DFT results

Cs<sub>2</sub>AtBr<sub>7</sub> (space group I4/mmm) was studied in r²SCAN+rVV10, where its m<sub>e</sub>* (∥ ab) equals 1.8 m₀ and its c-axis electron effective mass equals 0.14 m₀.
Within DFT-r2SCAN, Fe<sub>2</sub>IrSi (space group F-43m) is found to have an E<sub>form</sub> of -0.37 eV per atom.
SnF<sub>4</sub> (space group I4<sub>1</sub>/a) (300 K) was studied in DFT-r2SCAN, where its κ<sub>L</sub> along a in a single 100 nm grain equals 2.7 W/(m K), its grain-interior phonon thermal conductivity parallel to b at 100 nm grain size equals 2.7 W/(m K) and its c-axis lattice thermal conductivity of a single 100 nm grain equals 4.2 W/(m K).
TbNiB<sub>4</sub> (space group I4/mmm) was studied in DFT-r2SCAN, where its Tb-5d N(E<sub>F</sub>) per eV per Tb atom equals 0.42, its Ni-3d N(E<sub>F</sub>) per eV per Ni atom equals 0.64 and its B-2p N(E<sub>F</sub>) per eV per B atom equals 0.14.
Free holes in AlN (space group R3m) was studied in r²SCAN+SOC, where its peak τ-scaled power factor σS²/τ at 600 K equals 37 ×10¹⁰ W/(m K² s).
a Ti<sub>5</sub>Si<sub>4</sub>(010) slab (space group Pnma) (Si-terminated, with Ti beneath) was studied in DFT-r2SCAN, where its tensile surface stress τ averaged over in-plane directions equals 1.1 N/m.
A neutral Se vacancy (V<sub>Se</sub>) (3-fold site) in a sheet of Mg<sub>2</sub>Al<sub>2</sub>S<sub>2</sub>Se<sub>3</sub> (36-atom host supercell) was studied in DFT-r2SCAN, where its IP equals 5.06 eV.
Ag2SiSe3 (space group Cc) was studied in r²SCAN+rVV10 and r²SCAN (remark: signs depend on the cell's orientation), where its piezoelectric coefficient e11 equals 0.01 C/m², its piezoelectric coefficient e12 equals 0.19 C/m², its piezoelectric coefficient e13 equals 0.18 C/m², its piezoelectric coefficient e15 equals -0.06 C/m², its piezoelectric coefficient e24 equals -0.14 C/m² and its piezoelectric coefficient e26 equals 0.05 C/m².